Simulation summary

Rb₃AcBi₂O₆ [P-3m1, No. 164] by DFT (r2SCAN) → 4p-projected electron count per Rb site in the occupied bands 5.9, Rb 4p-band center vs. VBM (occupied states) -9.68 eV, 6s-projected electron count per Bi site in the occupied bands 1.4, Bi 6s-band center vs. VBM (occupied states) -8.09 eV, 6p-projected electron count per Bi site in the occupied bands 1.8, Bi 6p-band center vs. VBM (occupied states) -2.47 eV
Hf₆RuGa₂ [P-62m, No. 189] by DFT (r2SCAN) → 4p-projected electron count per Ga site in the occupied bands 2.5, Ga 4p-band center vs. E_F (occupied states) -2.39 eV
ScRu4Sn6 [I-42m] by DFT (r2SCAN) → 5p-projected electron count per Sn site in the occupied bands 2.5, Sn 5p-band center vs. E_F (occupied states) -2.81 eV
Ga2CrMoO6 [C2/c] by r2SCAN+U → 4d-projected electron count per Mo site in the occupied bands 4.0, Mo 4d-band center vs. VBM (occupied states) -2.54 eV, 2p-projected electron count per O site in the occupied bands 5.0, O 2p-band center vs. VBM (occupied states) -4.01 eV
AgSnF₆ [P-1, No. 2] by DFT (r2SCAN) → 2p-projected electron count per F site in the occupied bands 5.6, F 2p-band center vs. VBM (occupied states) -2.91 eV
Fe₃Pt₁₂Zn [P4/mmm, No. 123] by DFT (r2SCAN) → 3d-projected electron count per Fe site in the occupied bands 6.4, Fe 3d-band center vs. E_F (occupied states) -4.14 eV, 5d-projected electron count per Pt site in the occupied bands 9.0, Pt 5d-band center vs. E_F (occupied states) -3.59 eV, 3d-projected electron count per Zn site in the occupied bands 10, Zn 3d-band center vs. E_F (occupied states) -7.11 eV
Ag2Au8Bi [C2/m] by DFT (r2SCAN) → 4d-projected electron count per Ag site in the occupied bands 9.9, Ag 4d-band center vs. E_F (occupied states) -4.33 eV, 5d-projected electron count per Au site in the occupied bands 9.7, Au 5d-band center vs. E_F (occupied states) -4.30 eV, 6s-projected electron count per Bi site in the occupied bands 1.9, Bi 6s-band center vs. E_F (occupied states) -11.02 eV
Ba₂AgS₂I₂ [I4/mmm, No. 139] by r2SCAN+rVV10 → 5p-projected electron count per I site in the occupied bands 5.7, I 5p-band center vs. E_F (occupied states) -2.25 eV
CoRh₃Sb₄ [Pm, No. 6] by DFT (r2SCAN) → 5p-projected electron count per Sb site in the occupied bands 3.2, Sb 5p-band center vs. E_F (occupied states) -4.01 eV
Nd₂TeO₆ [P2₁2₁2₁, No. 19] by DFT (r2SCAN) → 5d-projected electron count per Nd site in the occupied bands 1.1, Nd 5d-band center vs. VBM (occupied states) -2.29 eV, 5s-projected electron count per Te site in the occupied bands 0.7, Te 5s-band center vs. VBM (occupied states) -8.63 eV, 5p-projected electron count per Te site in the occupied bands 1.2, Te 5p-band center vs. VBM (occupied states) -4.76 eV
Pt₉Cu₂In [P4/mmm, No. 123] by DFT (r2SCAN) → 5d-projected electron count per Pt site in the occupied bands 9.0, Pt 5d-band center vs. E_F (occupied states) -3.37 eV, 3d-projected electron count per Cu site in the occupied bands 9.7, Cu 3d-band center vs. E_F (occupied states) -2.37 eV, 5s-projected electron count per In site in the occupied bands 1.1, In 5s-band center vs. E_F (occupied states) -7.12 eV
ScHfNiIr [F-43m, No. 216] by DFT (r2SCAN) → 3d-projected electron count per Sc site in the occupied bands 1.9, Sc 3d-band center vs. E_F (occupied states) -2.93 eV, 5d-projected electron count per Hf site in the occupied bands 3.1, Hf 5d-band center vs. E_F (occupied states) -3.15 eV, 3d-projected electron count per Ni site in the occupied bands 8.8, Ni 3d-band center vs. E_F (occupied states) -2.26 eV
Tl₂Re₃S₆ [C2/c, No. 15] by DFT (r2SCAN) → 6s-projected electron count per Tl site in the occupied bands 1.9, Tl 6s-band center vs. VBM (occupied states) -4.75 eV, 6p-projected electron count per Tl site in the occupied bands 0.9, 5d-projected electron count per Re site in the occupied bands 5.5, Re 5d-band center vs. VBM (occupied states) -3.48 eV, 3p-projected electron count per S site in the occupied bands 4.4
CoZnGa₄ [Ibam, No. 72] by DFT (r2SCAN) → 3d-projected electron count per Co site in the occupied bands 8.0, Co 3d-band center vs. E_F (occupied states) -2.06 eV, 3d-projected electron count per Zn site in the occupied bands 10, Zn 3d-band center vs. E_F (occupied states) -7.93 eV, 4s-projected electron count per Ga site in the occupied bands 1.2, Ga 4s-band center vs. E_F (occupied states) -6.67 eV
Cs₂US₂Cl₄ [C2/m, No. 12] by r2SCAN+rVV10 → 5p-projected electron count per Cs site in the occupied bands 6.0, Cs 5p-band center vs. VBM (occupied states) -6.69 eV, 6d-projected electron count per U site in the occupied bands 2.9, 5f-projected electron count per U site in the occupied bands 2.7, U 5f-band center vs. VBM (occupied states) -0.92 eV, 3p-projected electron count per S site in the occupied bands 4.3
Li₇NpS₆ [R3, No. 146] by DFT (r2SCAN) → 6d-projected electron count per Np site in the occupied bands 2.6, 5f-projected electron count per Np site in the occupied bands 3.9, Np 5f-band center vs. VBM (occupied states) -0.96 eV, 3p-projected electron count per S site in the occupied bands 5.0, S 3p-band center vs. VBM (occupied states) -1.73 eV
C12H18Dy2N2NiO20 [P-1] by r2SCAN+U+rVV10 → 3d-projected electron count per Ni site in the occupied bands 8.2, Ni 3d-band center vs. VBM (occupied states) -2.44 eV, 2p-projected electron count per C site in the occupied bands 2.1, C 2p-band center vs. VBM (occupied states) -6.07 eV, 2p-projected electron count per O site in the occupied bands 4.7, O 2p-band center vs. VBM (occupied states) -3.91 eV
Cu₂AuZn₃ [Cmmm, No. 65] by DFT (r2SCAN) → 3d-projected electron count per Cu site in the occupied bands 9.8, Cu 3d-band center vs. E_F (occupied states) -3.27 eV, 5d-projected electron count per Au site in the occupied bands 9.8, Au 5d-band center vs. E_F (occupied states) -5.51 eV, 3d-projected electron count per Zn site in the occupied bands 10, Zn 3d-band center vs. E_F (occupied states) -7.86 eV
Mg₄NiPt₁₅ [P4/mmm, No. 123] by DFT (r2SCAN) → 3d-projected electron count per Ni site in the occupied bands 8.8, Ni 3d-band center vs. E_F (occupied states) -1.87 eV, 5d-projected electron count per Pt site in the occupied bands 9.0, Pt 5d-band center vs. E_F (occupied states) -3.40 eV
RuIrB₂ [P-6m2, No. 187] by DFT (r2SCAN) → 4d-projected electron count per Ru site in the occupied bands 7.2, Ru 4d-band center vs. E_F (occupied states) -3.80 eV, 5d-projected electron count per Ir site in the occupied bands 7.7, Ir 5d-band center vs. E_F (occupied states) -4.73 eV, 2p-projected electron count per B site in the occupied bands 2.3, B 2p-band center vs. E_F (occupied states) -5.08 eV
RhS2Br12 [R-3m] by r2SCAN+rVV10 → 4d-projected electron count per Rh site in the occupied bands 7.7, Rh 4d-band center vs. E_F (occupied states) -2.36 eV, 3p-projected electron count per S site in the occupied bands 3.7, 4p-projected electron count per Br site in the occupied bands 5.1, Br 4p-band center vs. E_F (occupied states) -2.01 eV
ScHf₃ [Pmmn, No. 59] by DFT (r2SCAN) → 3d-projected electron count per Sc site in the occupied bands 1.8, Sc 3d-band center vs. E_F (occupied states) -1.32 eV, 5d-projected electron count per Hf site in the occupied bands 3.1, Hf 5d-band center vs. E_F (occupied states) -1.41 eV
Sc₂ZrIn₃ [P4/mmm, No. 123] by DFT (r2SCAN) → 5p-projected electron count per In site in the occupied bands 2.4, In 5p-band center vs. E_F (occupied states) -2.62 eV
LiNbO₃ [C2/c, No. 15] by DFT (r2SCAN) → 4d-projected electron count per Nb site in the occupied bands 2.5, Nb 4d-band center vs. VBM (occupied states) -3.40 eV, 2p-projected electron count per O site in the occupied bands 4.9, O 2p-band center vs. VBM (occupied states) -1.91 eV
BiInTaO₆ [P4₂nm, No. 102] by DFT (r2SCAN) → 6s-projected electron count per Bi site in the occupied bands 1.5, Bi 6s-band center vs. E_F (occupied states) -8.64 eV, 6p-projected electron count per Bi site in the occupied bands 1.1, Bi 6p-band center vs. E_F (occupied states) -4.79 eV, 5s-projected electron count per In site in the occupied bands 0.5, In 5s-band center vs. E_F (occupied states) -6.04 eV
RaLa3Sc4O11(OH) [Pm] by DFT (r2SCAN) → 2p-projected electron count per O site in the occupied bands 5.0, O 2p-band center vs. VBM (occupied states) -1.70 eV, 1s-projected electron count per H site in the occupied bands 0.3, H 1s-band center vs. VBM (occupied states) -6.72 eV
LaY₃Sc [C2/c, No. 15] by DFT (r2SCAN) → 3d-projected electron count per Sc site in the occupied bands 1.7, Sc 3d-band center vs. E_F (occupied states) -0.79 eV
CaCu4As2 [R-3m] by DFT (r2SCAN) → 3d-projected electron count per Cu site in the occupied bands 9.8, Cu 3d-band center vs. E_F (occupied states) -3.22 eV, 4s-projected electron count per As site in the occupied bands 1.7, As 4s-band center vs. E_F (occupied states) -11.74 eV, 4p-projected electron count per As site in the occupied bands 4.5, As 4p-band center vs. E_F (occupied states) -3.81 eV
Tl2UO2Cl4 [C2/m] by r2SCAN+rVV10 → 6s-projected electron count per Tl site in the occupied bands 1.9, Tl 6s-band center vs. VBM (occupied states) -2.62 eV, 6p-projected electron count per Tl site in the occupied bands 0.5, Tl 6p-band center vs. VBM (occupied states) -2.28 eV, 6d-projected electron count per U site in the occupied bands 1.8, U 6d-band center vs. VBM (occupied states) -3.22 eV
YNi₉Cu₂ [P4/mbm, No. 127] by DFT (r2SCAN) → 4d-projected electron count per Y site in the occupied bands 2.3, Y 4d-band center vs. E_F (occupied states) -2.89 eV, 3d-projected electron count per Ni site in the occupied bands 8.8, Ni 3d-band center vs. E_F (occupied states) -2.26 eV, 3d-projected electron count per Cu site in the occupied bands 9.8, Cu 3d-band center vs. E_F (occupied states) -2.72 eV
PdAu₃Ga₂ [C2/m, No. 12] by DFT (r2SCAN) → 4p-projected electron count per Ga site in the occupied bands 2.2, Ga 4p-band center vs. E_F (occupied states) -4.28 eV
Fe6GaB2 [Immm] by DFT (r2SCAN) → 3d-projected electron count per Fe site in the occupied bands 6.7, Fe 3d-band center vs. E_F (occupied states) -2.89 eV, 4s-projected electron count per Ga site in the occupied bands 1.3, Ga 4s-band center vs. E_F (occupied states) -7.98 eV, 4p-projected electron count per Ga site in the occupied bands 2.7, Ga 4p-band center vs. E_F (occupied states) -4.20 eV